triclinic C2H14F2Fe2N2O10S2 [#2] | r²SCAN+U+rVV10 and HSE06 | highest LO frequency of the IR-active modes: 3634 cm⁻¹